Q: What does optB88-vdW give for monoclinic Ge₇C (No. 6)?
A: The conventional cell volume is 168.1 Å³ and the number of atoms in the cell is 8.

Task: estimate the PET-OMat-S (machine-learned potential) result for MgPt2Si (I4/mmm).
Answer: volume of the conventional unit cell (8 atoms) 119.3 Å³ and volume per atom 14.91 Å³

Task: estimate the DFT (PBEsol) result for trigonal NbMo₂SiC₄ (No. 156).
Answer: volume of the unit cell (Z = 1) 96.49 Å³

Q: What does GFN1-xTB (tight binding) give for orthorhombic Ga₂AlAs₃ (No. 44)?
A: The cell volume V (12 atoms) is 278.5 Å³ and the volume per atom is 23.21 Å³.

Q: What does DFT (r2SCAN) give for orthorhombic Ta₃C (No. 63)?
A: The unit-cell volume is 231.0 Å³, the number of formula units Z is 4 and the volume per atom is 14.44 Å³.

Q: What does r2SCAN+rVV10 give for trigonal IrTeI (No. 164)?
A: The volume of the conventional unit cell is 164.0 Å³, the number of formula units Z is 2 and the volume per atom is 27.33 Å³.

Q: What does r2SCAN+U give for orthorhombic Li₂MnF₄ (No. 74)?
A: The unit cell volume (28 atoms) is 306.9 Å³.

Q: What does DFT (r2SCAN) give for rhombohedral MgB (No. 166)?
A: The conventional cell volume (hexagonal axes, 12 atoms) is 151.4 Å³.

Task: estimate the DFT (r2SCAN) result for antiperovskite Gd₃AlC.
Answer: conventional cell volume (Z = 1) 120.9 Å³

Q: What does r2SCAN+U give for triclinic Mn₁₅Si₈O₃₂ (No. 1)?
A: The unit cell volume is 638.0 Å³ and the number of formula units Z is 1.

Q: What does DFT (PBEsol) give for rhombohedral K₂BeGeCl₆ (No. 146)?
A: The unit cell volume (hexagonal axes, Z = 3) is 909.4 Å³ and the volume per atom is 30.31 Å³.

Q: What does rVV10 give for monoclinic MoTlOI₄ (No. 5) (remark: not the ground state)?
A: The unit cell volume (14 atoms) is 449.6 Å³.

Q: What does DFT (r2SCAN) give for cubic LaTh₃ (No. 221)?
A: The cell volume V (4 atoms) is 130.6 Å³.

Q: What does r2SCAN+U give for orthorhombic KIn₂CrF₆ (No. 58)?
A: The unit cell volume (20 atoms) is 354.4 Å³.

Task: estimate the DFT (PBE) result for cubic HfO₂.
Answer: unit cell volume 131.7 Å³ and number of formula units Z 4

Q: What does DFT (r2SCAN) give for cubic RhGa₃ (No. 221)?
A: The conventional cell volume is 58.87 Å³ and the number of atoms in the cell is 4.